First-principles data

Y<sub>2</sub>LaNC<sub>2</sub> (space group P-3m1), -1% biaxial strain in the (0001) plane
functional: DFT-r2SCAN
min. optical phonon freq. at Γ (imag. as negative): 103.3 cm^-1